DFT results

UO2I (space group Cmcm, No. 63)
functional: HSE
theoretical band gap: 1.77 eV

ordered InAs0.5P0.5 (space group P-4m2, No. 115)
functional: HSE
theoretical band gap: 0.83 eV

Co3GaAl2 (space group P4/mmm, No. 123)
functional: r²SCAN
theoretical band gap: 0.00 eV

Sc2ZrP (space group Cmcm, No. 63)
functional: r²SCAN
theoretical band gap: 0.00 eV

RbSrPuBr6 (space group P-31c, No. 163)
functional: r2SCAN+rVV10
theoretical band gap: 1.10 eV

TaAu5 (space group C2/m, No. 12), under 12 GPa
functional: MS1
theoretical band gap: 0.00 eV

Ti2Se (space group P6_3/mmc, No. 194), in the unit cell of Ti2Te
functional: GGA-PBEsol
theoretical band gap: 0.00 eV

Ti2NbRh3 (space group P4/mmm, No. 123)
functional: r2SCAN+SOC
theoretical band gap: 0.00 eV

C4Nb5Mo3 (space group Cm, No. 8)
functional: HSE
theoretical band gap: 0.00 eV

C28H32CdO9 (space group C2, No. 5), under 3 GPa
functional: r2SCAN+D3(BJ)
theoretical band gap: 2.86 eV

ordered W0.5Mo0.5Te0.5Se1.5 (space group P-6m2, No. 187)
functional: HSE
theoretical band gap: 0.88 eV

C32H20Co2N2O8 (space group C2/m, No. 12)
functional: r2SCAN+rVV10
theoretical band gap: 1.58 eV